First-principles data

Q: What does r²SCAN+rVV10 give for C17H15CuNO4 (space group P-1)?
A: The magnetic moment is 0.00 μB/formula unit.

Q: What does DFT-PBE give for Mn2Fe2PdNi3 (space group Pmmm) (remark: another spin order may be lower)?
A: The magnetic moment is 14.77 μB/formula unit.

Task: estimate the PBE+U result for InCr3O4Cl4 (space group Fmm2) (remark: another spin order may be lower).
Answer: total spin moment per formula unit 9.0 μB

Task: estimate the r²SCAN+rVV10 result for MgPtTe4 (space group P2/m).
Answer: magnetic moment per formula unit 0.00 μB

Q: What does r²SCAN+U give for RbCrTiV2O8 (space group Cm)?
A: The net moment is 0.00 μB/formula unit.

Q: What does DFT-r2SCAN give for Mn2PdH2 (space group I4/mmm)?
A: The total magnetic moment per formula unit is 0.00 μB.

Q: What does PBE+D3(BJ) give for ReSeTe (space group P-6m2)?
A: The total spin moment is 0.29 μB per formula unit.

Task: estimate the DFT (LDA) result for dicalcium manganate (space group I4/mmm) (remark: not the ground state).
Answer: net magnetic moment 2.98 μB per formula unit

Task: estimate the r²SCAN+U result for Ca14Fe4O19 (space group C2/m).
Answer: total magnetic moment per formula unit 0.00 μB

Q: What does DFT-r2SCAN give for CoNiSi2 (space group Pmm2)?
A: The net moment per formula unit is 0.46 μB.

Q: What does DFT-r2SCAN give for Gd2CoTiO6 (space group Fm-3m) (remark: another spin order may be lower)?
A: The total spin moment is 14.69 μB per formula unit.

Q: What does DFT-r2SCAN give for RuO(OH) (space group Pmn21)?
A: The total magnetic moment is 1.0 μB per formula unit.

Q: What does r²SCAN+rVV10 give for Mg18GeSe6S13 (space group R-3)?
A: The net moment is 0.00 μB/formula unit.

Q: What does DFT-PBEsol give for Mn4Fe2Pd2Co3Ni (space group I4mm) (remark: another spin order may be lower)?
A: The net moment per formula unit is 25.40 μB.

Task: estimate the DFT-PBEsol result for antiperovskite MgCo3C (remark: other calculations of this phase find no net moment).
Answer: total spin moment 0.98 μB per formula unit

Task: estimate the LDA (VWN) result for VFeNi2 (space group P4/mmm) (remark: doubtful).
Answer: magnetic moment 0.83 μB/formula unit

Task: estimate the DFT-r2SCAN result for RbPd2H2 (space group I4/mmm).
Answer: net magnetic moment 0.00 μB per formula unit

Task: estimate the DFT-PBE result for Tl4VSnF12 (space group P-3m1) (remark: another spin order may be lower).
Answer: magnetic moment per formula unit 1.00 μB

Q: What does DFT-r2SCAN give for Ti4Be2C5 (space group P-3m1)?
A: The magnetic moment is 0.00 μB/formula unit.

Task: estimate the DFT-r2SCAN result for CeCu2Sn2 (space group P4/nmm).
Answer: net magnetic moment 0.00 μB per formula unit

Task: estimate the r²SCAN+rVV10 result for BaSr2Cu3P3 (space group P-62m).
Answer: net magnetic moment 0.00 μB per formula unit

Q: What does DFT-r2SCAN give for strontium orthogermanate (space group I4/mmm)?
A: The total magnetic moment per formula unit is 0.00 μB.

Task: estimate the DFT-r2SCAN result for Li2La3Ga2Ge3O5 (space group R-3m).
Answer: magnetic moment 0.00 μB per formula unit

Q: What does r²SCAN+rVV10 give for K2Y2NpS6 (space group C2/m)?
A: The total magnetic moment per formula unit is 0.00 μB.

Q: What does PBEsol+SOC give for MnCoNi4 (space group Pmm2) (remark: another spin order may be lower)?
A: The total magnetic moment per formula unit is 7.30 μB.

Task: estimate the r²SCANh result for Hg8Zn7NiO16 (space group R-3m) (remark: the magnetic order is undecided).
Answer: magnetic moment 0.00 μB per formula unit

Task: estimate the DFT (LDA) result for SrMn2P2 (space group P-3m1) (remark: other calculations of this phase find no net moment).
Answer: magnetic moment 2.42 μB per formula unit

Task: estimate the r²SCAN+rVV10 result for K2Au2S3 (space group Cmcm).
Answer: magnetic moment per formula unit 0.00 μB

Task: estimate the DFT-r2SCAN result for Fe2TcTl (space group Cmcm) (remark: the magnetic order is undecided).
Answer: net magnetic moment 5.57 μB per formula unit

Task: estimate the DFT-r2SCAN result for HfZr3Pd2 (space group Fmm2) (remark: the magnetic order is undecided).
Answer: magnetic moment 0.64 μB/formula unit

Task: estimate the BLYP result for Heusler MnCo2Si (space group Fm-3m).
Answer: net magnetic moment 5.00 μB per formula unit

Q: What does DFT-r2SCAN give for CrNbO4 (space group I-4m2)?
A: The net moment is 3.0 μB/formula unit.